## Sr2FeGaO5 (strontium iron gallium oxide) in Cmc21
r2SCAN+U results
heat capacity at constant volume (50 K): 32.4 J/(mol K)
heat capacity at constant volume (100 K): 84.6 J/(mol K)
heat capacity at constant volume (200 K): 151.2 J/(mol K)
heat capacity at constant volume (298 K): 182.7 J/(mol K)
heat capacity at constant volume (600 K): 212.4 J/(mol K)
heat capacity at constant volume (1000 K): 219.6 J/(mol K)

## K2PbP4O12 in I-4
r²SCAN results
heat capacity at constant volume (50 K): 86 J/(mol K)
heat capacity at constant volume (100 K): 162 J/(mol K)
heat capacity at constant volume (200 K): 258 J/(mol K)
heat capacity at constant volume (298 K): 317 J/(mol K)
heat capacity at constant volume (600 K): 410 J/(mol K)
heat capacity at constant volume (1000 K): 446 J/(mol K)